DFT results

DFT-r2SCAN gives LuCuMg₃S₅ (space group Imm2) a magnetic moment per formula unit of 0.00 μB.

r2SCAN+rVV10 gives VZn₅Pt₃ (space group Imm2) (remark: another spin order may be lower) a magnetic moment per formula unit of 2.18 μB.